Calculated properties

We ran HSE06 hybrid DFT on Sc2FeCuO5 (space group No. 187) and found that its net moment is 0.00 μB/formula unit.

We ran r2SCAN meta-GGA on BaB2Se6 (space group No. 64) and found that its net moment is 0.00 μB/formula unit.

We ran DFT-LDA on ScAuCo4 (space group F-43m) and found that its net moment is 5.47 μB/formula unit.

We ran r2SCAN meta-GGA on ZnRb3P2H (space group No. 8) and found that its net moment is 0.00 μB/formula unit.

We ran PBEsol+U+SOC on MnGe4S5 (space group No. 79) (remark: not the ground state) and found that its net moment is 5.00 μB/formula unit.

We ran r2SCAN+rVV10 on Ag3O (space group No. 162) and found that its net moment is 0.00 μB/formula unit.

When CoLiO2 (space group No. 123) is calculated with GGA-PBEsol (remark: another spin order may be lower), the net moment is 2.16 μB/formula unit.

When VAgO3 (space group No. 148) is calculated with r2SCAN meta-GGA, the net moment is 0.00 μB/formula unit.

We ran GGA-PBEsol on WZrCuO6 (space group No. 102) (remark: another spin order may be lower) and found that its net moment is 1.00 μB/formula unit.

When Mn2V2O7 (space group C2/m) is calculated with PBE0, the net moment is 10.00 μB/formula unit.

When SnKRbS2 (space group No. 62) is calculated with r2SCAN+rVV10, the net moment is 0.00 μB/formula unit.

When InRhRuSb4 (space group No. 2) is calculated with r2SCAN+rVV10, the net moment is 0.00 μB/formula unit.

We ran r2SCAN meta-GGA on SnIrMgLi (space group No. 216) and found that its net moment is 0.00 μB/formula unit.

We ran r2SCAN meta-GGA on BiScO4 (space group P2/c) and found that its net moment is 0.00 μB/formula unit.

We ran r2SCAN+U on NiIrF6 (space group R-3) and found that its net moment is 3.00 μB/formula unit.

When Pd5FeLi4 (space group No. 123) is calculated with r2SCAN meta-GGA, the net moment is 0.00 μB/formula unit.